{"formula": "IrMnHf2", "sg": "Fm-3m, No. 225", "xc": "PBEsol+DMFT", "Sommerfeld parameter γ [mJ/(mol K²)]": 2.064}
{"formula": "Ir2NbHfCa", "sg": "I-4m2, No. 119", "xc": "PBEsol+DMFT", "Sommerfeld parameter γ [mJ/(mol K²)]": 7.150}
{"formula": "Sc4PdCo3", "sg": "R-3m", "xc": "PBEsol+DMFT", "Sommerfeld parameter γ [mJ/(mol K²)]": 18.424}
{"formula": "NbTa2SiC4", "sg": "P3m1, No. 156", "xc": "PBEsol+DMFT", "Sommerfeld parameter γ [mJ/(mol K²)]": 9.384}
{"formula": "AuPdO2", "sg": "C2/m, No. 12", "xc": "PBEsol+DMFT", "Sommerfeld parameter γ [mJ/(mol K²)]": 4.016}
{"formula": "Al2CuCoRu2Ti2", "sg": "P-4m2, No. 115", "xc": "PBEsol+DMFT", "Sommerfeld parameter γ [mJ/(mol K²)]": 12.056}
{"formula": "TlRu2Sc3", "sg": "P4/mmm, No. 123", "xc": "PBEsol+DMFT", "Sommerfeld parameter γ [mJ/(mol K²)]": 7.206}
{"formula": "CuPdSbO", "sg": "P4/nmm, No. 129", "xc": "PBEsol+DMFT", "Sommerfeld parameter γ [mJ/(mol K²)]": 5.936}
{"formula": "Mn4PAs3", "sg": "Pm, No. 6", "case": "+3.6% uniaxial strain along [001]", "xc": "PBEsol+DMFT", "Sommerfeld parameter γ [mJ/(mol K²)]": 73.408}
{"formula": "Co5Rh4", "sg": "I4/mmm, No. 139", "xc": "PBEsol+DMFT", "Sommerfeld parameter γ [mJ/(mol K²)]": 80.874}
{"formula": "Ni", "sg": "Pm-3n, No. 223", "measured": "Ni (Fm-3m): Sommerfeld coefficient 7.02 mJ/(mol K²) (low-temperature specific heat)", "xc": "PBEsol+DMFT", "Sommerfeld parameter γ [mJ/(mol K²)]": 21.61}
{"formula": "TiCr2AlC2", "sg": "P63/mmc", "case": "+2% uniaxial strain along [0001]", "xc": "PBEsol+DMFT", "Sommerfeld parameter γ [mJ/(mol K²)]": 17.880}